compound, space group, case, method, computed E_g [eV]
Hf2InS, R3m, on the lattice of Ti2InS, HSE06 hybrid DFT, 0.00
CaCd4In, P6/mmm, -, r2SCAN meta-GGA, 0.00
Ge2AsTe6, C2/c, -, HSE06 hybrid DFT, 0.00
C26H28CoN6O8, P-1, -, HSE06 hybrid DFT, 3.31
Zn3MnO4, I-42m, -, HSE06 hybrid DFT, 1.78
C20H6F10N2, P-1, -, HSE06 hybrid DFT, 2.53
Ti5MoSi2, P-4m2, -, r2SCAN meta-GGA, 0.00
BaCrSbO6, P312, -, HSE06 hybrid DFT, 2.51